Computed values

[r²SCAN] Sr4CaYCu4Ga2O14 (C2): largest spin moment within a sphere = 0.28 μB, mean spin splitting in the top 1 eV of filled states = 0.004 eV, mean spin splitting in the bottom 1 eV of empty states = 0.00 eV, best other order less best altermagnet = 0.0 meV per magnetic atom
[r²SCAN] AgCu3Cr8Se16 (R3m) (remark: metallic, and in good metals electrons carry most of the heat): bulk over shear modulus = 2.95, longitudinal sound speed = 4.43 km/s, transverse sound speed = 2.14 km/s, mean sound speed = 2.41 km/s, Debye temperature = 262 K, minimum lattice thermal conductivity = 0.65 W/(m K)
[r2SCAN+U] HoMn2O5 (Pbam): nearest neighbours (Mn–O) = 1.86 Å, nearest neighbours (Ho–O) = 2.31 Å
[r²SCAN] NbRuPd2 (Pmma): interband ε2 (3 eV) = 28, interband ε2 (5 eV) = 9.3